Crystal  Space group  Method  Result
AlK$_3$Cs$_6$Sb$_4$  P6$_3$/mmc, #194  r2SCAN+rVV10  mean Bader charge (Cs) 0.66 e; mean Bader charge (K) 0.72 e; mean Bader charge (Al) 1.38 e; mean Bader charge (Sb) -1.88 e
MgAg4  Immm  r2SCAN  mean Bader charge (Mg) 1.55 e; mean Bader charge (Ag) -0.39 e
Pd$_9$Cr$_2$Te  P4/mmm, #123  r2SCAN  mean Bader charge (Cr) 1.02 e; mean Bader charge (Pd) -0.26 e; mean Bader charge (Te) 0.34 e
MnBrCl  C2/m, #12  r2SCAN+U+rVV10  mean Bader charge (Mn) 1.40 e; mean Bader charge (Br) -0.67 e; mean Bader charge (Cl) -0.73 e
Rh$_2$MgGe$_2$  I4/mmm, #139  r2SCAN  mean Bader charge (Mg) 1.64 e; mean Bader charge (Rh) -0.74 e; mean Bader charge (Ge) -0.08 e
Ni$_2$LaP$_2$  I4/mmm, #139  r2SCAN  mean Bader charge (La) 1.57 e; mean Bader charge (Ni) 0.04 e; mean Bader charge (P) -0.83 e
Au4GaBi2Sb  P2/m  r2SCAN  mean Bader charge (Au) -0.62 e; mean Bader charge (Ga) 0.62 e; mean Bader charge (Bi) 0.64 e; mean Bader charge (Sb) 0.56 e
IrTi$_2$  Cmcm, #63  r2SCAN  mean Bader charge (Ti) 0.99 e; mean Bader charge (Ir) -1.97 e